Simulation summary

V₄InAlC₂ (P6̄m2) by PET-OMat-S (machine-learned potential) -> volume of the unit cell (8 atoms) 102.1 Å³, volume per atom 12.76 Å³
Ta₃Co₇MoAl (P3m1) by EAM (force field) -> volume of the unit cell 164.1 Å³, number of atoms in the cell 12, volume per atom 13.67 Å³